{"formula": "Br3 H3 S3 Ti1 Zr2", "sg": "#8", "xc": "LDA", "unit cell volume [Å³]": 385.6, "number of atoms in the cell": 24}
{"formula": "C2 Si1 V5", "sg": "#63", "xc": "r²SCAN", "unit cell volume [Å³]": 358.1, "number of formula units Z": 4}
{"formula": "Li1 N2 Ta1", "sg": "#166", "xc": "r2SCAN+rVV10", "unit cell volume (hexagonal axes, 12 atoms) [Å³]": 123.6, "volume per atom [Å³]": 10.30}
{"formula": "LiBaB3S6", "sg": "Cc", "xc": "r²SCAN", "unit cell volume [Å³]": 990.9, "number of formula units Z": 4}